Calculated properties

| compound | space group | case | theory | result |
|---|---|---|---|---|
| Co6HfZr2Si6 | No. 139 | bismuth on the silicon site (Bi(Si)) (site 1 of 3), 16.7% Bi | HSE06 hybrid DFT | average DOS within approximately ±0.4 eV of the Fermi level 0.336 states/eV per atom |
| TaCo2B2 | No. 139 | - | r2SCAN meta-GGA | average atomic basin volume of tantalum from Bader analysis 11.6 Å3; average atomic basin volume of cobalt from Bader analysis 9.7 Å3; average atomic basin volume of boron from Bader analysis 8.2 Å3 |
| Na2Np2VS6 | No. 12 | - | r2SCAN meta-GGA | effective electron mass in the b direction 6.4 mₑ; electron effective mass along a 7.6 mₑ |
| Sr2AlRuO6 | No. 166 | - | r2SCAN meta-GGA | average atomic basin volume of strontium from Bader analysis 16.0 Å3; average atomic basin volume of aluminum from Bader analysis 3.1 Å3; average atomic basin volume of ruthenium from Bader analysis 9.5 Å3; average atomic basin volume of oxygen from Bader analysis 12.6 Å3 |
| beta-tungsten diphosphide | - | -1% biaxial strain in the (001) plane | PET-OMAD-S (machine-learned potential) | lowest optical-branch frequency at the BZ center (negative for an imaginary mode) 153.9 cm⁻¹ |
| ZnPS3/In2Se3-oct bilayer | - | - | r2SCAN+rVV10 | binding energy between the layers 12.8 meV/Å²; separation between the two sheets 3.50 Å; interface dipole potential step -0.0788 eV |
| K3TlBe2F8 | P-3m1 | - | HSE06 hybrid DFT | calculated E_g 5.79 eV |
| Ca2CoPdO5 | No. 36 | - | r2SCAN+U | calculated E_g 0.49 eV |
| Cu2Se3 | No. 10 | - | r2SCAN+rVV10 | atomic volume 19.7 A^3/atom |
| ZnSiSb2 | I-42d | - | HSE06+D3 | atomic volume 26.3 A^3/atom |
| Mg0.875Zn0.125SiN2 | No. 33 | disordered solid solution | HSE06 hybrid DFT | calculated E_g 5.39 eV |
| Ge3Si2C | No. 156 | +1.5% shear strain between [11-20] and [0001] | HSE06 hybrid DFT | calculated E_g 0.00 eV |